Simulation summary

crystal, symmetry, method, remark, result, experiment
KPuO2(AsO4), No. 2, r2SCAN meta-GGA, -, energy above the convex hull 0.0 meV per atom; cohesive energy of the solid 4.86 eV/atom; mass density 4.71 g/cm^3; formation energy E_f calculated with spin–orbit coupling (SOC) -2.226 eV/atom, -
Na2CaHfS4, No. 10, r2SCAN meta-GGA, -, energy above the convex hull 33 meV per atom; cohesive energy of the solid 4.67 eV/atom; mass density 3.80 g/cm^3; formation energy E_f calculated with spin–orbit coupling (SOC) -1.871 eV/atom, -
Sr2CoRhO6, No. 12, r2SCAN+U, "One structure of this formula that might lie lower, Sr2CoRhO6 (from our own calculations, space group P-1, with 40 atoms in its primitive cell), went uncalculated, so the energy above the hull may be too low", energy above the convex hull 0.0 meV per atom, -
AcCrO4F, No. 12, r2SCAN meta-GGA, -, energy above the convex hull 16 meV per atom; cohesive energy of the solid 5.64 eV/atom; mass density 4.63 g/cm^3; formation energy E_f calculated with spin–orbit coupling (SOC) -2.887 eV/atom, -
Rb3Ho3PaS8, No. 166, r2SCAN+rVV10, 4f levels left out, energy above the convex hull 11 meV per atom; mass density 4.80 g/cm^3; net non-4f magnetic moment 0.00 μB per formula unit; formation energy E_f calculated with spin–orbit coupling (SOC) -2.111 eV/atom, -
Tl3UF8, No. 139, r2SCAN+U, -, energy above the convex hull 4 meV per atom; mass density 7.24 g/cm^3, -
C40H20F10O6, No. 2, r2SCAN+rVV10, -, energy above the convex hull 379 meV per atom; cohesive energy of the solid 5.33 eV/atom; mass density 1.70 g/cm^3, -
SrCuCr2O8, P-1, r2SCAN+U, -, energy above the convex hull 60 meV per atom; mass density 4.24 g/cm^3, -
K6PdAs2, No. 166, r2SCAN+rVV10, -, energy above the convex hull 6 meV per atom; cohesive energy of the solid 2.20 eV/atom; mass density 2.88 g/cm^3, -
SrHAsO4·H2O, No. 61, r2SCAN meta-GGA, -, energy above the convex hull 0.0 meV per atom; cohesive energy of the solid 4.32 eV/atom; mass density 3.64 g/cm^3, SrHAsO4(H2O) (phase not stated): density 3.606 g/cm³ (288 K)
C9H8MnO6, No. 4, r2SCAN+rVV10, -, energy above the convex hull 181 meV per atom; cohesive energy of the solid 5.15 eV/atom; mass density 1.96 g/cm^3, -
Li2Tl2NpTe4, No. 12, r2SCAN+rVV10, -, energy above the convex hull 47 meV per atom; cohesive energy of the solid 3.41 eV/atom; mass density 7.02 g/cm^3; formation energy E_f calculated with spin–orbit coupling (SOC) -0.831 eV/atom, -
Nb2FeRuSb2, No. 6, r2SCAN meta-GGA, -, energy above the convex hull 15 meV per atom; cohesive energy of the solid 5.20 eV/atom; mass density 8.80 g/cm^3; formation energy E_f calculated with spin–orbit coupling (SOC) -0.376 eV/atom, -
Rb3Ho2YSe6, No. 12, r2SCAN+rVV10, 4f levels left out, energy above the convex hull 0.0 meV per atom; mass density 5.33 g/cm^3, -
Ca2PdF6, No. 64, r2SCAN meta-GGA, -, energy above the convex hull 10 meV per atom; cohesive energy of the solid 4.80 eV/atom; mass density 4.12 g/cm^3, -
C14H18ClCuN4S2, No. 2, r2SCAN+rVV10, -, energy above the convex hull 169 meV per atom; cohesive energy of the solid 4.64 eV/atom; mass density 1.64 g/cm^3, -